At the DD-RSH-CAM level, calcium at the titanium position (Ca(Ti)) in anatase (O₂Ti) shows an ε(+2/−1) − Ev of 1.50 eV, an Ec − ε(+2/−1) of 3.14 eV, an ε(−1/−2) − Ev of 1.98 eV and an Ec − ε(−1/−2) of 2.67 eV.
According to PBEsol, Eu₃S₄ (I4̄3d, #220) has a ΔHf of -2.06 eV atom⁻¹.
At the PET-OMat-S (machine-learned potential) level, GeLa₂SiZn₂ (P6̄m2, #187) shows a stiffness matrix element C44 of 57.95 GPa, a ν_VRH of 0.208, a longitudinal wave speed cL in a polycrystal of 4.820 km/s, a speed of sound (shear waves, polycrystal) of 2.925 km/s and a Debye temperature from elastic constants of 338.5 K.
According to r²SCAN, Mg3Sn(CO3)4 (R32) has an electron DOS effective mass of 5.1 m_e, a conduction-band effective DOS at 300 K of 2.9e+20 per cm³, an energy difference between the first and second conduction bands of 0.00 eV, a hole effective mass of 5.9 m_e, a hole density-of-states effective mass of 8.7 m_e and an effective density of states in the valence band at 300 K of 6.5e+20 per cm³.